Task: estimate the r²SCAN result for V4CuGaC2 (P-6m2).
Answer: states at the Fermi level per eV per atom of its element (V 3d) 0.99, states at the Fermi level per eV per atom of its element (Cu 3d) 0.28, states at the Fermi level per eV per atom of its element (Ga 4s) 0.004, states at the Fermi level per eV per atom of its element (Ga 4p) 0.061 and states at the Fermi level per eV per atom of its element (C 2p) 0.039

Task: estimate the r²SCAN result for Ca3Hg2In (P4/mmm).
Answer: states at the Fermi level per eV per atom of its element (Ca 3d) 0.43, states at the Fermi level per eV per atom of its element (Hg 5d) 0.011, states at the Fermi level per eV per atom of its element (In 5s) 0.050 and states at the Fermi level per eV per atom of its element (In 5p) 0.48